Crystal  Space group  System  Functional  Remark  Result  experiment
CrNaO4Zn  I-4, #82  -  r2SCAN+U  -  NV (300 K) 4e+20 cm⁻³; spacing between the uppermost valence band and the next one of like spin 1.96 eV; magnitude of the VBM offset between spin channels 2.09 eV  -
BInIrNi2  P4/mmm, #123  -  PBEsol  -  softest optical mode frequency at q = 0 (negative if unstable) 78.64 cm^-1; ρph(300 K) in the ab plane 38.19 μΩ cm; phonon-induced electrical resistivity in the c direction at 300 K 62.30 μΩ cm; electron-phonon coupling constant λ 0.678; electronic mean free path ℓ at 300 K 3.600 nm  -
HoTl (111)/Te4O9 (0001) interface  -  -  r2SCAN+rVV10 with HSE06 band edges  this method failed a lab check: a barrier's change between two metals on one substrate; 4f levels left out  n-type Schottky barrier 0.218 eV; p-type Schottky barrier 3.40 eV  -
CoSc2TiO6  R3  -  r2SCAN+U  -  lattice vibrational free energy at 50 K 68 meV/atom; lattice vibrational free energy at 100 K 67 meV/atom; lattice vibrational free energy at 200 K 60 meV/atom; lattice vibrational free energy at 298 K 46 meV/atom; lattice vibrational free energy at 600 K -33 meV/atom; lattice vibrational free energy at 1000 K -193 meV/atom  -
N2OSi2  Cmc21, #36  hydrogen–hydrogen defect pair (H(i)–H(i))  HSE06  the host may rearrange around H_i–H_i(-2)  metastable ε(-1/-2) − Ev 3.23 eV; metastable Ec − ε(-1/-2) 3.37 eV  -
Cd2Pb2S3Te  Cm, #8  -0.8% uniaxial strain along [010]  LDA  doubtful: it relaxed to a cell whose proportions differ from the given one's by over 8%  cell volume per atom 23.8 Å^3/atom  -
AuCu3Pd2  P4/mmm, #123  -  r2SCAN  -  DOS at the Fermi level 0.25 per eV per atom  -
TlScGeI6  P312  -  r2SCAN+rVV10  -  effective hole mass parallel to the ab plane 1.9 m_0; mh* along c 2.9 m_0  -
SeV  P-6m2, #187  -  PET-OMat-S (machine-learned potential)  -  softest optical mode frequency at q = 0 (negative if unstable) 243.4 cm^-1  -
Au3Ba3P2  Cmcm, #63  -  r2SCAN+rVV10  -  mean Ba Bader volume 26.9 Å^3; mean Au Bader volume 30.6 Å^3; mean P Bader volume 27.4 Å^3  -
Ag4GaMg  P4/mmm, #123  -  r2SCAN  -  modulus of rigidity (G) 16.3 GPa; elastic modulus 46.0 GPa; Poisson's ratio ν 0.41; mass per unit volume 8.38 g/cm³; bulk modulus (K) 85.1 GPa; AU 19  -
zircon-type AsO4Sc  I41/amd, #141  arsenic-on-scandium antisite (As(Sc)), in the growth that favours it most  r2SCAN with HSE06 band edges  further charges may be stable  formation energy in the +2 charge state with the Fermi level at the valence band maximum -1.36 eV; formation energy in the 0 charge state with the Fermi level at the valence band maximum 1.50 eV  -
Ba2InPd2  Cmmm, #65  -  r2SCAN  -  elastic tensor component C11 53.7 GPa; elastic tensor component C12 33.7 GPa; elastic tensor component C13 34.0 GPa; elastic tensor component C22 77.0 GPa; elastic tensor component C23 27.3 GPa; elastic tensor component C33 62.8 GPa  -
Cu2Mg Laves phase  -  -  revPBE+D3  -  formation energy from the elements -0.11 eV per atom  formation enthalpy = -35 kJ/mol (C15)
As4Au26HgNiP24Tl14  Pm, #6  -  r2SCAN  -  net magnetization 0.00 μ_B/atom  -
BrCl6Re  C2/c, #15  -  r2SCAN+rVV10  -  mean atoms-in-molecules (AIM) charge on Re 1.98 e; mean atoms-in-molecules (AIM) charge on Br 0.20 e; mean atoms-in-molecules (AIM) charge on Cl -0.36 e  -